Calculated properties

Q: What does MS0 give for tetragonal LaAsO4 (I41/amd, #141)?
A: The unit cell volume is 362.3 Å³ and the number of atoms in the cell is 24.

Q: What does r2SCAN+U give for hexagonal V3Mg2O8 (P63mc, #186)?
A: The unit cell volume (26 atoms) is 274.0 Å³.

Task: estimate the rVV10 result for trigonal MoZrSnS6 (P3m1, #156).
Answer: unit cell volume (9 atoms) 194.8 Å³ and volume per atom 21.64 Å³

Task: estimate the revPBE+D3(BJ) result for hexagonal ordered Mg0.5Zn0.5O (P-6m2, #187).
Answer: unit cell volume 45.49 Å³, number of atoms in the cell 4 and volume per atom 11.37 Å³

Task: estimate the r2SCAN+rVV10 result for cubic InNaCs2Cl6 (Fm-3m, #225).
Answer: unit cell volume (40 atoms) 1146 Å³

Task: estimate the DFT (LDA) result for orthorhombic AlGa2As2Sb (Imm2, #44).
Answer: unit cell volume (Z = 2) 289.5 Å³

Q: What does PET-OMat-S (machine-learned potential) give for tetragonal Sn2Au2Ce (I4/mmm, #139) (remark: doubtful: it relaxed to a cell whose proportions differ from the given one's by over 8%)?
A: The unit cell volume is 253.2 Å³ and the number of atoms in the cell is 10.

Task: estimate the SOGGA result for Al2CuO4 spinel.
Answer: unit cell volume 525.9 Å³, number of formula units Z 8 and volume per atom 9.391 Å³

Q: What does DFT-r2SCAN give for tetragonal Al3Fe4Si (P4/mmm, #123)?
A: The unit cell volume is 94.88 Å³ and the number of formula units Z is 1.

Task: estimate the PET-OMat-S (machine-learned potential) result for tetragonal Lu2CsCAs (P4mm, #99).
Answer: unit cell volume 163.8 Å³ and number of atoms in the cell 5

Task: estimate the r2SCAN+rVV10 result for orthorhombic MoGa2O6 (Pbcn, #60).
Answer: unit cell volume (Z = 4) 363.6 Å³

Q: What does DFT-PBE give for hexagonal Sn3Ti4Li (P-6c2, #188)?
A: The unit cell volume is 302.1 Å³, the number of atoms in the cell is 16 and the volume per atom is 18.88 Å³.

Task: estimate the r2SCAN+rVV10 result for monoclinic SrGeS2 (C2/m, #12).
Answer: unit cell volume (Z = 4) 454.1 Å³

Q: What does bond-order (force field) give for orthorhombic Cd3Se2Te (Cmc21, #36)?
A: The unit cell volume (24 atoms) is 709.7 Å³ and the volume per atom is 29.57 Å³.

Task: estimate the DFT (LDA) result for cubic MnRuLa2O6 (Fm-3m, #225).
Answer: unit cell volume 450.6 Å³ and number of atoms in the cell 40

Q: What does PET-OMat-S (machine-learned potential) give for tetragonal ordered SnTe0.5S0.5 (P4/mmm, #123)?
A: The unit cell volume is 117.2 Å³ and the number of atoms in the cell is 4.

Q: What does r2SCAN+D4 give for 1T'''-MoS2?
A: The unit cell volume (9 atoms) is 166.5 Å³.

Task: estimate the DFT-r2SCAN result for orthorhombic Pt2MnZr (Pmmm, #47) (remark: not the ground state).
Answer: unit cell volume (4 atoms) 65.61 Å³ and volume per atom 16.40 Å³

Task: estimate the DFT-PBEsol result for zinc-blende GaAs (F-43m).
Answer: unit cell volume (8 atoms) 181.6 Å³ and volume per atom 22.70 Å³

Q: What does DFT-PBEsol give for NaLiAgF6 (P-31c)?
A: The unit cell volume is 236.3 Å³, the number of formula units Z is 2 and the volume per atom is 13.13 Å³.

Task: estimate the DFT-HSE06 result for rhombohedral ordered AlAs0.4Sb0.6 (R3m, #160).
Answer: unit cell volume (hexagonal axes, 30 atoms) 801.4 Å³ and volume per atom 26.71 Å³

Task: estimate the r2SCAN+rVV10 result for rhombohedral HgCs4S2 (R-3m, #166).
Answer: unit cell volume (hexagonal axes, Z = 3) 827.8 Å³

Task: estimate the MS2 result for cubic RuTaLiGe (F-43m, #216).
Answer: unit cell volume 222.0 Å³ and number of formula units Z 4

Q: What does DFT-r2SCAN give for BaIr5B3 (Fmmm)?
A: The unit cell volume is 4458 Å³ and the number of atoms in the cell is 288.

Task: estimate the SevenNet-0 (machine-learned potential) result for trigonal AgCu2Pd3 (P-3m1, #164).
Answer: unit cell volume (Z = 1) 89.04 Å³ and volume per atom 14.84 Å³

Task: estimate the PBE+D3(BJ) result for fcc Cd.
Answer: unit cell volume 85.41 Å³ and number of atoms in the cell 4

Q: What does DFT-r2SCAN give for bcc Nb?
A: The unit cell volume is 36.11 Å³, the number of atoms in the cell is 2 and the volume per atom is 18.05 Å³.

Task: estimate the DFT-r2SCAN result for orthorhombic CaB2C6 (Amm2, #38).
Answer: unit cell volume 206.1 Å³ and number of formula units Z 2

Task: estimate the r2SCAN+rVV10 result for tetragonal In2Cu2NiAuTi2 (P-4m2, #115).
Answer: unit cell volume (8 atoms) 122.2 Å³

Q: What does r2SCAN+rVV10 give for monoclinic YbTl3S3 (P21/m, #11)?
A: The unit cell volume (14 atoms) is 387.7 Å³.

Q: What does r2SCAN+rVV10 give for trigonal SnNiLa2S6 (P-3m1, #164)?
A: The unit cell volume is 236.9 Å³ and the number of atoms in the cell is 10.

Task: estimate the DFT-r2SCAN result for monoclinic AlNaSe2O8 (C2/m, #12).
Answer: unit cell volume (Z = 2) 302.9 Å³